Computed values

Within PET-MAD-S 1.6 (machine-learned potential), trigonal In3Al3N5Sb [P3m1] is found to have a cell volume of 184.5 Å³ and a number of formula units Z of 1. Within SevenNet-0 (machine-learned potential), tetragonal TiTaNiAl5 [P4/mmm] is found to have a cell volume of 123.6 Å³ and a number of formula units Z of 1. Within r2SCANh, HgSO4 [Pmn21] is found to have a cell volume (12 atoms) of 152.9 Å³. Within r²SCAN, RbSbCl2F4 [C2/m] is found to have a cell volume (16 atoms) of 348.3 Å³. Within r2SCAN+rVV10, trigonal ZrOS [P3m1] is found to have a cell volume (3 atoms) of 50.73 Å³. cubic Ni3Se4 [Fd-3m] was studied in r2SCAN+rVV10, where its cell volume (56 atoms) equals 969.9 Å³. Within r²SCAN, hexagonal Rb2CdZnP2 [P-6m2] is found to have a cell volume of 170.0 Å³ and a number of atoms in the cell of 6. Within r2SCAN+rVV10, ZnPdGa2Te5 [P3m1] is found to have a cell volume of 2016 Å³ and a number of atoms in the cell of 72. In2Ga3As4Sb [R3m] was studied in SG4, where its cell volume (hexagonal axes) equals 778.1 Å³ and its number of formula units Z equals 3. Within optB86b-vdW, TiIrAgCu [F-43m] is found to have a cell volume of 234.1 Å³ and a number of atoms in the cell of 16. Within SevenNet-0 (machine-learned potential), alpha-quartz SiO2 [P3121] is found to have a cell volume of 120.4 Å³ and a number of atoms in the cell of 9. Within LDA, Bi4Se3S3 [P2/m] is found to have a cell volume of 260.6 Å³ and a number of formula units Z of 1. tetragonal SrLaCuO4 [I4mm] was studied in PBEsol, where its cell volume equals 180.6 Å³, its number of formula units Z equals 2 and its volume per atom equals 12.90 Å³. Within HSE06, orthorhombic Ba2Cd2Au4ZnAg [C222] is found to have a cell volume of 504.8 Å³, a number of atoms in the cell of 20 and a volume per atom of 25.24 Å³. trigonal InAuAgSn [P3m1] was studied in PBE, where its cell volume (Z = 1) equals 93.96 Å³. Within r²SCAN, cubic Mn2CoCd [F-43m] (remark: not the ground state; doubtful) is found to have a cell volume (16 atoms) of 238.8 Å³. rhombohedral Ti2GaC [R3m] was studied in vdW-DF2, where its cell volume (hexagonal axes, Z = 3) equals 175.3 Å³. tetragonal In2GaAlSb4 [I-4] was studied in HSE06, where its cell volume equals 510.8 Å³ and its number of atoms in the cell equals 16. Within GFN1-xTB (tight binding), PbCGe2Si6 [Cm] is found to have a cell volume (20 atoms) of 420.1 Å³. Within r²SCAN, BaSm2Te4 [Pnma] is found to have a cell volume of 1043 Å³ and a number of formula units Z of 4. Within PBE, trigonal Ti3B8P6 [P-3m1] is found to have a cell volume of 192.4 Å³, a number of formula units Z of 1 and a volume per atom of 11.32 Å³. Within r²SCAN, tetragonal La2Sc4Al5 [I4/mmm] is found to have a cell volume of 497.0 Å³ and a number of formula units Z of 2. monoclinic Fe7Al3 [C2/m] was studied in r²SCAN, where its cell volume equals 246.2 Å³ and its number of formula units Z equals 2. rhombohedral BSiSbN4 [R3] was studied in N12, where its cell volume (hexagonal axes) equals 299.9 Å³, its number of formula units Z equals 3 and its volume per atom equals 14.28 Å³. Within HSE12, orthorhombic Pt2B [Pnnm] is found to have a cell volume of 77.43 Å³ and a number of atoms in the cell of 6. trigonal ZrVCSi [P-3m1] was studied in rVV10, where its cell volume equals 112.2 Å³ and its number of atoms in the cell equals 8. Within r²SCAN, SrRhIrGe2 [I-4m2] is found to have a cell volume (10 atoms) of 190.6 Å³. monoclinic Pb16Tm7ScSb8O48 [C2] was studied in r2SCANh, where its cell volume (160 atoms) equals 2232 Å³. Within BEEF-vdW, orthorhombic Nb2AsP [Imm2] is found to have a cell volume of 134.9 Å³ and a number of atoms in the cell of 8. reidite-type HfSiO4 was studied in r²SCAN, where its cell volume equals 233.0 Å³, its number of formula units Z equals 4 and its volume per atom equals 9.710 Å³. Within PET-OMat-S (machine-learned potential), orthorhombic CsLaCdS3 [Cmcm] is found to have a cell volume (Z = 4) of 772.1 Å³. Within WC, trigonal Al2Tl2SSe3 [P3m1] is found to have a cell volume of 178.9 Å³ and a number of formula units Z of 1.